At the PBEsol level, Heusler GaTiNi<sub>2</sub> shows a net moment of 0.00 μB per atom. According to HSE06, monoclinic V<sub>3</sub>Ba<sub>2</sub>O<sub>9</sub> (P2<sub>1</sub>) (-0.5% (001) biaxial strain) has a net moment of 0.07 μB per atom. At the r²SCAN level, tetragonal InPd<sub>9</sub>Mn<sub>2</sub> (P4/mmm) shows a net moment of 0.83 μB per atom. At the r2SCAN+U level, monoclinic W<sub>3</sub>MnLi<sub>4</sub>O<sub>12</sub> (P2) shows a net moment of 0.00 μB per atom.